Calculated properties

La2Rh2Au (No. 127) by r²SCAN → average interband ε₂ between 800 and 2500 nm 30
ScTi2Zn3 (No. 123) by r²SCAN → mean Ti spin moment together with the spin it induces in its surroundings 0.85 Bohr magnetons
ordered ZrSnS3.5Se0.5 (No. 6), freestanding sheet, 1 layer by vdW-DF2 → E_f -0.95 eV atom⁻¹
Sc3Rh4Zn (No. 166) by PET-OMat-S (machine-learned potential) → elastic stiffness c44 55.69 GPa, polycrystalline Poisson's ratio ν (Hill average) 0.316, v_L (polycrystal) 5.248 km/s, transverse sound velocity v_t of the polycrystalline aggregate 2.720 km/s, Debye temperature (elastic) 359.8 K
MgScTiS4 (Imma), double counting: fixed, bands: r2scan, kelvin: 600 by r2SCAN+DMFT at 600 K with a fixed double counting → magnetic-ion character at the poorer band edge in DMFT, set to 0 if gapless or if a wide band determines the gap 0.00 %
Ce5Mg41 (No. 87) by r²SCAN → electron count per formula unit in the interstitial region 2.95
Sr2EuFeO5 (Fmmm) by r2SCAN+U → calculated band gap 0.19 eV
ordered Ba0.5Sr0.5PdGa (No. 164) by r²SCAN → unscreened Drude plasma frequency ħω_p 4.46 eV, lowest of the three principal unscreened plasma energies 2.80 eV, lowest plasmon energy 6.23 eV, localized surface plasmon resonance quality factor −ε_1/ε_2 at 633 nm 1.2, total solar absorptance of an opaque surface 35 %